Computed values

Task: estimate the r2SCAN meta-GGA result for LiYF4 in I41/a.
Answer: mean longitudinal polar phonon 58 meV

Q: What does r2SCAN meta-GGA give for Ti<sub>2</sub>Sn<sub>3</sub>O<sub>10</sub> in Cmm2, orthorhombic?
A: The mean longitudinal polar phonon is 63 meV.

Q: What does r²SCAN+rVV10 and r²SCAN give for PdSe<sub>2</sub>O<sub>5</sub> in C2/c, monoclinic?
A: The mean longitudinal polar phonon is 51 meV.

Task: estimate the r2SCAN meta-GGA result for Sr<sub>2</sub>ZnZrS<sub>5</sub> in Cmc2<sub>1</sub>, orthorhombic.
Answer: mean longitudinal polar phonon 30 meV

Q: What does r²SCAN+rVV10 and r²SCAN give for Sr<sub>2</sub>SeS in R-3m, rhombohedral?
A: The mean longitudinal polar phonon is 31 meV.

Task: estimate the r²SCAN+rVV10 and r²SCAN result for rock-salt PbSe in Fm-3m, cubic.
Answer: mean longitudinal polar phonon 18 meV

Task: estimate the r²SCAN+rVV10 and r²SCAN result for NaCl-type BaS.
Answer: mean longitudinal polar phonon 32 meV

Q: What does r²SCAN+rVV10 and r²SCAN give for Ag4HfTe4 in I-42m?
A: The mean longitudinal polar phonon is 17 meV.

Q: What does r2SCAN meta-GGA give for TiFeRuSi in F-43m?
A: The mean longitudinal polar phonon is 50 meV.

Task: estimate the r2SCAN meta-GGA result for perovskite CaHfS<sub>3</sub>.
Answer: mean longitudinal polar phonon 37 meV